Calculated properties

* Sr₅SeS₄ in C2/m, no. 12: r2SCAN+rVV10 shear modulus 34.9 GPa, Young's modulus 85.7 GPa, Poisson ratio 0.23, density 3.85 g/cm³, hydrostatic bulk modulus 52.6 GPa, universal anisotropy index 0.60
* Hf₂MnCo₆ in Fmmm, no. 69: r²SCAN shear modulus 87.5 GPa, Young's modulus 224 GPa, Poisson ratio 0.28, density 10.7 g/cm³, hydrostatic bulk modulus 170 GPa, universal anisotropy index 0.21